Sn$_2$As (tin arsenide) (#164)
functional: r2SCAN+rVV10
unit cell volume (Z = 1): 76.29 Å³

Li$_3$Zn$_3$PTe$_3$ (#36)
functional: HSE06
volume of the conventional unit cell: 921.2 Å³
number of formula units Z: 4

intermetallic Fe$_2$RuAl$_3$ (#123)
functional: HSE06
remark: doubtful: it relaxed to a cell whose proportions differ from the given one's by over 8%
unit cell volume: 79.61 Å³
number of atoms in the cell: 6

Mn3Fe3Co2Ni2 (P4mm)
functional: PBEsol
remark: doubtful
volume of the unit cell: 103.9 Å³
number of formula units Z: 1
volume per atom: 10.39 Å³

cesium chlorostannate (Cs$_2$SnCl$_6$) (#225)
functional: PET-MAD-S 1.6 (machine-learned potential)
volume of the unit cell (36 atoms): 1148 Å³

NbSi$_5$C$_6$ (#156)
functional: GFN1-xTB (tight binding)
unit cell volume: 140.6 Å³
number of atoms in the cell: 12
volume per atom: 11.71 Å³

Rb$_2$CuF$_4$ (rubidium copper fluoride) (#64)
functional: PBE
unit cell volume: 514.4 Å³
number of atoms in the cell: 28

Hf$_2$PtS$_5$Se (#156)
functional: HSE06+D3(BJ)
volume of the unit cell: 182.4 Å³
number of atoms in the cell: 9

elpasolite caesium lithium yttrium chloride (#225)
functional: PET-OMat-S+D3(BJ) (machine-learned potential)
unit-cell volume (40 atoms): 1134 Å³

C$_{12}$H$_{10}$Cl$_2$HgN$_2$O$_4$ (#2)
functional: rVV10
volume of the conventional unit cell: 344.1 Å³
number of atoms in the cell: 31
volume per atom: 11.10 Å³

intermetallic La$_2$PtCu (#38)
functional: PET-OMat-S (machine-learned potential)
conventional cell volume: 203.6 Å³
number of formula units Z: 2

Cd$_2$SrAs$_2$ (cadmium strontium arsenide) (#164)
functional: r2SCAN
conventional cell volume: 129.8 Å³
number of atoms in the cell: 5